First-principles data

Ba3Ga2Bi4 in C2/c | r²SCAN+rVV10 | field gradient Vzz (Ga): 1.51 ×10²¹ V/m² | field gradient's asymmetry (Ga): 0.57 | quadrupole coupling size (Ga): 6.23 MHz | highest NQR line (Ga): 3.28 MHz
triclinic Ag3Mg(AsO4)2 in P1 | r2SCAN meta-GGA | field gradient Vzz (Mg): 1.70 ×10²¹ V/m² | field gradient's asymmetry (Mg): 0.29 | quadrupole coupling size (Mg): 8.18 MHz | highest NQR line (Mg): 2.42 MHz
Y2Ni16Al in R3m | r2SCAN meta-GGA | field gradient Vzz (Al): 0.10 ×10²¹ V/m² | field gradient's asymmetry (Al): 0.00 | quadrupole coupling size (Al): 0.355 MHz | highest NQR line (Al): 0.107 MHz
orthorhombic Rb2AgBrF8 in Immm | r2SCAN meta-GGA | field gradient Vzz (Rb): -2.07 ×10²¹ V/m² | field gradient's asymmetry (Rb): 0.60 | quadrupole coupling size (Rb): 6.68 MHz | highest NQR line (Rb): 3.53 MHz | field gradient Vzz (Ag): -18.9 ×10²¹ V/m² | field gradient's asymmetry (Ag): 0.19
C32H20Cu2Mo4N4O17 in P-1 | r²SCAN+rVV10 | field gradient Vzz (Cu): -11.9 ×10²¹ V/m² | field gradient's asymmetry (Cu): 0.07 | quadrupole coupling size (Cu): 63.3 MHz | highest NQR line (Cu): 31.7 MHz
hexagonal TiRhAl in P6_3/mmc | r2SCAN meta-GGA | field gradient Vzz (Ti): 1.32 ×10²¹ V/m² | field gradient's asymmetry (Ti): 0.03 | quadrupole coupling size (Ti): 7.86 MHz | highest NQR line (Ti): 1.68 MHz | field gradient Vzz (Rh): 6.83 ×10²¹ V/m² | field gradient's asymmetry (Rh): 0.00
tetragonal MgZrPt2Bi2 in I-42d | r2SCAN meta-GGA | field gradient Vzz (Mg): 0.09 ×10²¹ V/m² | field gradient's asymmetry (Mg): 0.00 | quadrupole coupling size (Mg): 0.455 MHz | highest NQR line (Mg): 0.137 MHz | field gradient Vzz (Zr): -0.65 ×10²¹ V/m² | field gradient's asymmetry (Zr): 0.00
hexagonal GdYO2 in P6_3/mmc | r2SCAN meta-GGA | field gradient Vzz (O): -2.19 ×10²¹ V/m² | field gradient's asymmetry (O): 0.05 | quadrupole coupling size (O): 1.36 MHz | highest NQR line (O): 0.407 MHz
tetragonal Zr3Pd2Al in P4/mmm | r2SCAN meta-GGA | field gradient Vzz (Pd): -0.54 ×10²¹ V/m² | field gradient's asymmetry (Pd): 0.00 | quadrupole coupling size (Pd): 8.64 MHz | highest NQR line (Pd): 2.59 MHz | field gradient Vzz (Al): -2.50 ×10²¹ V/m² | field gradient's asymmetry (Al): 0.00
orthorhombic FeRuIr4 in Cmc2_1 | r2SCAN meta-GGA | field gradient Vzz (Fe): -1.88 ×10²¹ V/m² | field gradient Vzz (Ru): -1.58 ×10²¹ V/m² | quadrupole coupling size (Ru): 17.6 MHz
Nb3WB4 in Pm | r2SCAN meta-GGA | field gradient Vzz (W): -3.13 ×10²¹ V/m² | field gradient's asymmetry (W): 0.16
rhombohedral Cm4Zr3TiO14 in R-3m | r2SCAN meta-GGA | field gradient Vzz (Zr): 12.5 ×10²¹ V/m² | field gradient's asymmetry (Zr): 0.00 | quadrupole coupling size (Zr): 53.2 MHz | highest NQR line (Zr): 16.0 MHz | field gradient Vzz (Ti): 4.19 ×10²¹ V/m² | field gradient's asymmetry (Ti): 0.00
tetragonal WFePt4 in P4/mmm | r2SCAN meta-GGA | field gradient Vzz (Fe): 1.87 ×10²¹ V/m² | field gradient's asymmetry (Fe): 0.00
trigonal Ca2MgAu6 in P-3m1 | r2SCAN meta-GGA | field gradient Vzz (Ca): 0.68 ×10²¹ V/m² | field gradient's asymmetry (Ca): 0.00 | quadrupole coupling size (Ca): 0.669 MHz | highest NQR line (Ca): 0.143 MHz | field gradient Vzz (Mg): -1.45 ×10²¹ V/m² | field gradient's asymmetry (Mg): 0.00
Sc3SeBr4Cl3 in P3m1 | r²SCAN+rVV10 | field gradient Vzz (Cl): -6.88 ×10²¹ V/m² | field gradient's asymmetry (Cl): 0.33 | quadrupole coupling size (Cl): 13.6 MHz | highest NQR line (Cl): 6.92 MHz
monoclinic ordered CaTe0.25Se0.75 in P2/c | r²SCAN+rVV10 | field gradient Vzz (Te): 1.59 ×10²¹ V/m² | field gradient's asymmetry (Te): 0.74
rhombohedral La2Y2In in R-3m | r2SCAN meta-GGA | field gradient Vzz (In): -4.27 ×10²¹ V/m² | field gradient's asymmetry (In): 0.00 | quadrupole coupling size (In): 79.7 MHz | highest NQR line (In): 13.3 MHz
tetragonal Sr2Rh3AgSn4 in P-4m2 | r2SCAN meta-GGA | field gradient Vzz (Sr): 1.81 ×10²¹ V/m² | field gradient's asymmetry (Sr): 0.65 | quadrupole coupling size (Sr): 13.3 MHz | highest NQR line (Sr): 2.15 MHz | field gradient Vzz (Ag): 6.08 ×10²¹ V/m² | field gradient's asymmetry (Ag): 0.00
tetragonal Sc2RuAu in P4/mmm | r2SCAN meta-GGA | field gradient Vzz (Sc): 1.33 ×10²¹ V/m² | field gradient's asymmetry (Sc): 0.56 | quadrupole coupling size (Sc): 7.10 MHz | highest NQR line (Sc): 1.47 MHz | field gradient Vzz (Ru): -7.55 ×10²¹ V/m² | field gradient's asymmetry (Ru): 0.00
orthorhombic Ca2CoIrN2 in Pmmm | r2SCAN meta-GGA | field gradient Vzz (Ca): 2.24 ×10²¹ V/m² | field gradient's asymmetry (Ca): 0.24 | quadrupole coupling size (Ca): 2.21 MHz | highest NQR line (Ca): 0.470 MHz
Y6CrBi2 in P-62m | r²SCAN+rVV10 | field gradient Vzz (Cr): 2.98 ×10²¹ V/m² | field gradient's asymmetry (Cr): 0.00 | quadrupole coupling size (Cr): 10.8 MHz | highest NQR line (Cr): 5.41 MHz | field gradient Vzz (Bi): 0.04 ×10²¹ V/m² | field gradient's asymmetry (Bi): 0.00
monoclinic ordered Cs1.5Rb0.5ZnGe in Pm | r2SCAN meta-GGA | field gradient Vzz (Rb): -1.03 ×10²¹ V/m² | field gradient's asymmetry (Rb): 0.76 | quadrupole coupling size (Rb): 3.33 MHz | highest NQR line (Rb): 1.82 MHz | field gradient Vzz (Zn): -14.0 ×10²¹ V/m² | field gradient's asymmetry (Zn): 0.32
orthorhombic SrMg2VF8 in Cmmm | r²SCAN+U | field gradient Vzz (Sr): 4.21 ×10²¹ V/m² | field gradient's asymmetry (Sr): 0.20 | quadrupole coupling size (Sr): 31.1 MHz | highest NQR line (Sr): 5.16 MHz | field gradient Vzz (Mg): 1.48 ×10²¹ V/m² | field gradient's asymmetry (Mg): 0.81
rhombohedral BiFe2InO6 in R3 | r²SCAN+U | field gradient Vzz (Bi): 3.92 ×10²¹ V/m² | field gradient's asymmetry (Bi): 0.00 | quadrupole coupling size (Bi): 40.0 MHz | highest NQR line (Bi): 6.67 MHz | field gradient Vzz (In): 5.45 ×10²¹ V/m² | field gradient's asymmetry (In): 0.00
Cu2AlBr6 in C2/m | r²SCAN+U+rVV10 | field gradient Vzz (Al): 1.03 ×10²¹ V/m² | field gradient's asymmetry (Al): 0.27 | quadrupole coupling size (Al): 3.65 MHz | highest NQR line (Al): 1.08 MHz
tetragonal YMg2Si2 in I4/mmm | r2SCAN meta-GGA | field gradient Vzz (Y): 1.00 ×10²¹ V/m² | field gradient's asymmetry (Y): 0.00 | field gradient Vzz (Mg): -0.42 ×10²¹ V/m² | field gradient's asymmetry (Mg): 0.00 | quadrupole coupling size (Mg): 2.03 MHz | highest NQR line (Mg): 0.609 MHz
orthorhombic Hf3Zr2Al in Cmmm | r2SCAN meta-GGA | field gradient Vzz (Zr): -1.14 ×10²¹ V/m² | field gradient's asymmetry (Zr): 0.27 | quadrupole coupling size (Zr): 4.85 MHz | highest NQR line (Zr): 1.43 MHz | field gradient Vzz (Al): 0.68 ×10²¹ V/m² | field gradient's asymmetry (Al): 0.35
monoclinic Sr3Ga2As4 in C2/c | r²SCAN+rVV10 | field gradient Vzz (Ga): 1.57 ×10²¹ V/m² | field gradient's asymmetry (Ga): 0.84 | quadrupole coupling size (Ga): 6.51 MHz | highest NQR line (Ga): 3.62 MHz
CsK2HgCl5 in Immm | r²SCAN+rVV10 | field gradient Vzz (Cs): 4.33 ×10²¹ V/m² | field gradient's asymmetry (Cs): 0.52 | quadrupole coupling size (Cs): 0.359 MHz | highest NQR line (Cs): 0.075 MHz | field gradient Vzz (K): -1.20 ×10²¹ V/m² | field gradient's asymmetry (K): 0.23
rhombohedral Cs3In(SO4)3 in R3c | r2SCAN meta-GGA | field gradient Vzz (Cs): 5.23 ×10²¹ V/m² | field gradient's asymmetry (Cs): 0.96 | quadrupole coupling size (Cs): 0.433 MHz | highest NQR line (Cs): 0.084 MHz | field gradient Vzz (In): -0.30 ×10²¹ V/m² | field gradient's asymmetry (In): 0.00
hexagonal ScHfPd4Ga2 in P-6m2 | r2SCAN meta-GGA | field gradient Vzz (Sc): -2.38 ×10²¹ V/m² | field gradient's asymmetry (Sc): 0.00 | quadrupole coupling size (Sc): 12.7 MHz | highest NQR line (Sc): 2.71 MHz | field gradient Vzz (Hf): -13.0 ×10²¹ V/m² | field gradient's asymmetry (Hf): 0.00
tetragonal NaZnP in P4/nmm | r2SCAN meta-GGA | field gradient Vzz (Na): -0.064 ×10²¹ V/m² | field gradient's asymmetry (Na): 0.00 | quadrupole coupling size (Na): 0.160 MHz | highest NQR line (Na): 0.080 MHz | field gradient Vzz (Zn): -0.69 ×10²¹ V/m² | field gradient's asymmetry (Zn): 0.00